Calculated properties

r2SCAN+rVV10 predicts that AgInSe4Si (space group I-4) has an energy above the hull (EAH) of 12 meV/atom, a cohesion energy of 3.57 eV per atom and a calculated density of 5.01 g/cm3.
HSE06 + spin-orbit coupling predicts that electrons in Li2CrO4 (space group R-3) (remark: The electrons are so heavy that they may hop rather than move in bands, which the calculation assumes) has a maximum S²σ/τ at 300 K of 3.6 ×10¹⁰ W/(m K² s), a maximum S²σ/τ at 600 K of 3.3 ×10¹⁰ W/(m K² s) and a maximum S²σ/τ at 900 K of 2.9 ×10¹⁰ W/(m K² s).